Calculated properties

When LaMn2Ge2 in I4/mmm is calculated with r²SCAN, the mean force-constant self-term for La is 95 N/m, the mean force-constant self-term for Mn is 108 N/m and the mean force-constant self-term for Ge is 126 N/m.